RbK2Mg2F7 in I4/mmm by r2SCAN shifted to the HSE06 gap => photon energy hν at the 1 per micron onset of direct absorption 9.15 eV, computed absorption onset relative to the band gap 0.16 eV, photon energy hν at the 10 per micron onset of direct absorption 9.72 eV, linear absorption coefficient (direct transitions, 589 nm) 0.00 per μm, theoretical maximum power conversion efficiency of a 0.5 μm thick solar cell from direct absorption 0.0 %
TeSe<sub>5</sub> in C2, #5 by r2SCAN+rVV10 => conduction-band effective mass at 11° from the normal to the (001) plane 0.13 mₑ, electron m* at 11° relative to the a axis 0.25 mₑ, electron effective mass along [010] 0.28 mₑ
AgBiP<sub>2</sub>S<sub>6</sub> in P-1, #2 by r2SCAN+rVV10 and r2SCAN => centre of the most intense infrared absorption band 545 1/cm, integrated molar absorption coefficient of the strongest IR band 861 km/mol, total infrared absorption intensity 4012 km/mol, highest polar LO phonon frequency 604 1/cm
VWMo<sub>2</sub> in P4/mmm, #123 by r2SCAN meta-GGA => L* value 80, CIE 1976 a* coordinate 2, b* (CIELAB color) 0.00, C* 2
RbAgBr3 in I4/m, neutral O interstitial, 30-atom cell by DFT (PBEsol) => greatest distance moved by any host atom 0.872 Å
MgSn(SO<sub>4</sub>)<sub>3</sub> in R3c, #161 by HSE06 hybrid DFT => computed bandgap energy 4.60 eV
CrVO<sub>3</sub> in R-3, #148, at 600 K by r2SCAN+U => phonon frequency at which cumulative κ<sub>lat</sub> reaches 50% of the total 121 1/cm, phonon frequency at which cumulative κ<sub>lat</sub> reaches 90% of the total 282 1/cm
F-43m AlAs(110) on Pm-3m KMgH3(110) by r2SCAN+rVV10 => ideal work of separation 1.25 J/m2, shortest nearest-neighbor distance across the interface 1.69 Å, interfacial dipole energy 1.46 eV